Computed values

According to r2SCAN, In3BN2P2 (P3m1) (-3.6% biaxial strain in the (0001) plane, other dimensions held) has an average distance from each atom to its closest neighbor of 2.011 angstrom, a shortest center-to-vertex distance in the In coordination polyhedron of 2.094 angstrom and a maximum distance from In to its first-shell neighbors of 2.151 angstrom. According to r2SCAN, the (100) surface of MgPdGa (I4mm) (4.9 Å film) has an average distance from each atom to its closest neighbor of 2.679 angstrom, a separation of the film's two opposite outermost atomic planes of 3.470 angstrom and a minimum nearest-neighbour distance of 2.571 angstrom. At the r2SCAN level, Pd2Pt2Al (I4/mmm) (on the lattice of Pd2Au2Al) shows an average distance from each atom to its closest neighbor of 2.680 angstrom and an avg. NN distance at the Pt site (12 neighbors) of 2.882 angstrom. At the HSE06 level, Pb5SnS5Se (Pm) (+2% uniaxial strain along [100], other dimensions held) shows an average distance from each atom to its closest neighbor of 2.804 angstrom, a shortest center-to-vertex distance in the Se coordination polyhedron of 2.945 angstrom and a maximum distance from Se to its first-shell neighbors of 3.241 angstrom. At the PBEsol level, CsGeS3 (P-1) (on the lattice of CsSnS3) shows an average distance from each atom to its closest neighbor of 2.484 angstrom and an avg. NN distance at the Ge site (5 neighbors) of 2.392 angstrom. According to r2SCAN+D3(BJ), ordered SnS1.5Se0.5 (P-1) (-3.6% biaxial strain in the (001) plane, other dimensions held) has an average distance from each atom to its closest neighbor of 2.557 angstrom, a shortest center-to-vertex distance in the Se coordination polyhedron of 2.646 angstrom and a maximum distance from Se to its first-shell neighbors of 2.679 angstrom. According to r2SCAN, MgCdSnS3 (P3m1) (on the lattice of MgPbSnS3) has an average distance from each atom to its closest neighbor of 2.770 angstrom and an avg. NN distance at the Cd site (6 neighbors) of 2.819 angstrom.